formula	symmetry	theory	result
hexagonal ReMo3S8	#187	r2SCAN+D3(BJ)-ATM	cell volume V 217.1 Å³; number of atoms in the cell 12
triclinic ZrPdO3	#2	DFT (r2SCAN)	cell volume V (20 atoms) 239.6 Å³; volume per atom 11.98 Å³
tetragonal ScSi2NbO8	#119	TM	cell volume V 251.6 Å³; number of atoms in the cell 24
trigonal Ga3NAs2	#156	DFT (r2SCAN)	cell volume V 226.1 Å³; number of formula units Z 2
YCu3O2(SeO3)2Cl	Pmmn	DFT (r2SCAN)	cell volume V 415.8 Å³; number of formula units Z 2; volume per atom 13.86 Å³
L10 PdAu	-	DFT-PBEsol	cell volume V 31.59 Å³; number of formula units Z 1
tetragonal TiCuGe	#139	r2SCAN+SOC	cell volume V 173.4 Å³; number of atoms in the cell 12
Ag2InBO4	I-4	DFT (r2SCAN)	cell volume V 198.9 Å³; number of atoms in the cell 16
orthorhombic lead selenide	#63	HSE06+D3	cell volume V (Z = 4) 215.8 Å³
CuAgC	P2/m	DFT (r2SCAN)	cell volume V 916.6 Å³; number of atoms in the cell 72
hexagonal PtNi	#187	DFT (LDA)	cell volume V (2 atoms) 25.61 Å³
rhombohedral CuGeAsSe	#160	hybrid DFT (HSE06)	cell volume V (hexagonal axes) 263.2 Å³; number of formula units Z 3